Computed values

Compound & Symmetry & Case & Functional & Remark & Result \\
\hline
Mg2ZrO4 & C2/m & electrons & HSE06 + SOC & - & thermopower at 900 K for a doping level of 1e+18 cm⁻³ -662 uV/K; thermopower at 900 K for a doping level of 1e+19 cm⁻³ -465 uV/K; thermopower at 900 K for a doping level of 1e+20 cm⁻³ -275 uV/K; thermopower at 900 K for a doping level of 1e+21 cm⁻³ -126 uV/K \\
LaScS$_3$ & No. 62 & - & r2SCAN meta-GGA & - & ΔE$_{hull}$ 33 meV per atom; atomization energy per atom 5.72 eV per atom; D$_{calc}$ 4.29 g/cm3 \\
Y$_3$Rh$_2$Au & No. 123 & - & r2SCAN meta-GGA & - & ε$_2$^inter(0.5 eV) 51; ε$_2$^inter(0.75 eV) 35; ε$_2$^inter(1 eV) 26; ε$_2$^inter(1.25 eV) 18; ε$_2$^inter(1.5 eV) 13; ε$_2$^inter(2 eV) 8.0 \\
Sc6Se2S & P21/c & - & r2SCAN meta-GGA & - & resistivity × MFP, worst axis 37.8 ×10⁻¹⁶ Ω m² \\
WCrSi$_2$ & No. 99 & - & r2SCAN meta-GGA & - & resistivity × MFP, worst axis 27.8 ×10⁻¹⁶ Ω m² \\
TiRh7 & Fm-3m & +3% biaxial strain in the (001) plane, other dimensions held & DFT (PBEsol) & without LO-TO splitting & highest optical phonon frequency at Γ 229 cm⁻¹ \\
BaLa$_2$S$_4$ & No. 62 & at a temperature of 300 K & r2SCAN+rVV10 & - & cubic anharmonic force as a percentage of the harmonic force at classical thermal displacements 18; percentage contribution of four-phonon processes to the scattering of heat-carrying phonons 6; tunnelling contribution as a percentage of thermal conductivity 11 \\
NaSbTeS & No. 160 & - & r2SCAN+rVV10 & - & electron eff. mass (ab plane) 0.15 mₑ; m$_e$*[001] 1.5 mₑ \\
Tl$_3$AsO$_4$(10-10) & No. 173 & - & r2SCAN meta-GGA & - & surface ionization energy 5.60 eV \\
Ta$_2$Se/SnSe monolayer contact & - & - & r2SCAN+rVV10 with HSE06 band edges & this method failed a lab check: a barrier's change between two contacts, against spectra & Φ$_{Bn}$ 0.622 eV; Φ$_{Bp}$ 0.923 eV \\
In$_3$GaAl$_2$N$_6$ & No. 156 & - & PET-MAD-S 1.6+D3(BJ) (machine-learned potential) & - & wavenumber of the lowest-lying optical phonon at the Brillouin zone centre (negative if imaginary) 55.39 cm⁻¹; mean phonon thermal conductivity κ$_{ph}$ at a temperature of 300 K 56.57 W/(m·K); κ$_L$ perpendicular to c at 300 K 68.52 W/(m·K); phonon thermal conductivity along the c-axis at 300 K 32.67 W/(m·K); Tr(κ$_L$)/3 at 300 K with zero isotopic mass variance 57.38 W/(m·K) \\
MoRu2Zn & Fm-3m & - & SCAN & - & E$_f$ -0.13 eV per atom \\
ordered Hg$_{0.75}$Cd$_{0.25}$Te & No. 31 & - & r2SCAN + SOC & The undoped crystal's own electrons and holes change the coefficient by 10 μV/K or more up to 10¹⁹ per cm³ at 300 K, up to 10¹⁹ at 600 K and up to 10²⁰ at 900 K, and the second set's often at heavier doping and lower temperature too. Those values, of which some even have their sign reversed, hang on the gap, and on giving electrons and holes the same relaxation time. r2SCAN can close a real gap & Seebeck coefficient S of the undoped material at 300 K -79 uV/K; Seebeck coefficient S of the undoped material at 600 K -74 uV/K; Seebeck coefficient S of the undoped material at 900 K -70 uV/K \\
Ba$_2$TiSe$_2$S$_2$ & No. 139 & - & r2SCAN+rVV10 & - & centre of gravity of the occupied S 3p states with respect to the top of the valence band -2.75 eV \\
CdPt$_5$As & No. 123 & keeping the CdPt$_5$P lattice & HSE12 & without LO-TO splitting & highest optical phonon frequency at Γ 259 cm⁻¹ \\
K2Li14Pb3O14 & Immm & - & r2SCAN meta-GGA & - & ΔE$_{hull}$ 0.0 meV per atom; atomization energy per atom 3.94 eV per atom; D$_{calc}$ 4.61 g/cm3; spin-orbit-corrected formation energy per atom -1.740 eV per atom \\
BaGeSi & No. 47 & - & r2SCAN meta-GGA & - & average partial charge on barium by Bader partitioning 1.25 e; average partial charge on germanium by Bader partitioning -0.79 e; average partial charge on silicon by Bader partitioning -0.46 e \\
ordered Hf$_{0.75}$Zr$_{0.25}$Sb$_{0.5}$P$_{0.5}$ & No. 156 & - & r2SCAN meta-GGA & - & elastic shear modulus 75.3 GPa; elastic modulus 188 GPa; lateral contraction ratio ν 0.25; D$_{calc}$ 9.33 g/cm3; bulk modulus B 126 GPa; universal anisotropy index A^U 0.74 \\
Ni2Te3O8 & C2/c & - & r2SCAN+U & - & Ni-site V$_{zz}$ 2.26 ×10²¹ V/m²; Ni quadrupolar asymmetry parameter η$_Q$ 0.82; magnitude of e²qQ/h at the Ni site 8.86 MHz; highest zero-field quadrupole resonance frequency of the Ni nuclei 4.90 MHz \\
Zr2Ta3Mo & R-3m & - & r2SCAN meta-GGA & - & N_4d(E$_F$) of Zr in states/(eV·Zr atom) 1.15; N_5d(E$_F$) of Ta in states/(eV·Ta atom) 1.18; N_4d(E$_F$) of Mo in states/(eV·Mo atom) 0.41 \\
BaSi$_6$ON$_8$ & No. 44 & carbon on the nitrogen site, Wyckoff 4d, x = 0, y = 0.31, z = 0.81 & r2SCAN with HSE06 band edges & further charges may be stable & luminescence band width at 300 K for capture of an electron by the defect with charge 0 0.69 eV \\
CrCoPt$_2$ & No. 123 & - & r2SCAN meta-GGA & - & Cr quadrupolar asymmetry parameter η$_Q$ 0.00; Co-site V$_{zz}$ -2.02 ×10²¹ V/m²; Co quadrupolar asymmetry parameter η$_Q$ 0.00 \\
MgCo4Sn6 & I-42m & - & r2SCAN meta-GGA & - & average Bader volume of Mg 7.2 Å^3; average Bader volume of Co 14.9 Å^3; average Bader volume of Sn 22.6 Å^3 \\
Ba$_8$CaAu$_4$ & No. 12 & - & r2SCAN meta-GGA & - & Drude plasma frequency 1.64 eV; r.m.s. Fermi speed 2.41 ×10⁵ m/s; ρλ 47.9 ×10⁻¹⁶ Ω m²; minimum plasma frequency 1.48 eV; ω$_p$,max 1.86 eV; best-axis ρλ 39.1 ×10⁻¹⁶ Ω m² \\